| Crystal | Space group | System | Functional | Remark | Magnetic moment [μB per atom] |
|---|---|---|---|---|---|
| Mg2Y3Ca2 | #65 | - | DFT (r2SCAN) | - | 0.05 |
| Pd5Ni | C2/m | - | hybrid DFT (HSE06) | doubtful: the cell isn't fully relaxed | 0.47 |
| V6BaO11 | #63 | - | r2SCAN+U | - | 0.56 |
| ZnIrTi6 | #38 | - | DFT (r2SCAN) | - | 0.00 |
| LiPbCeSe3 | P21/m | - | r2SCAN+rVV10 | - | 0.00 |
| AlNiRuMn | #216 | +1.5% uniaxial strain along [001] | hybrid DFT (HSE06) | - | 1.13 |
| SnIrCoMg | #216 | +3% biaxial strain in the (110) plane | HLE17 | - | 0.29 |
| IrNi6 | #148 | - | DFT (r2SCAN) | - | 0.77 |